{"compound": "monoclinic Rh2Sr2As2N", "space_group": "C2/m, #12", "method": "DFT-r2SCAN", "perceptual lightness L*": 73, "CIELAB a*": 1, "color parameter b*": 4, "C* value in CIELAB color space": 5}